- half-Heusler ErNiSb (space group F-43m), at 600 K: DFT (r2SCAN) cubic force at classical thermal amplitudes (% of harmonic) 19, 4ph percentage of the scattering rate of heat-carrying modes 12, tunnelling contribution as a percentage of thermal conductivity 2
- SrVSeO6 (space group P-31c), at 600 K: DFT (r2SCAN) cubic force at classical thermal amplitudes (% of harmonic) 19, 4ph percentage of the scattering rate of heat-carrying modes 7, tunnelling contribution as a percentage of thermal conductivity 26
- orthorhombic perovskite lanthanum gallate, temperature: 600 K: DFT (r2SCAN) cubic force at classical thermal amplitudes (% of harmonic) 20, 4ph percentage of the scattering rate of heat-carrying modes 15, tunnelling contribution as a percentage of thermal conductivity 29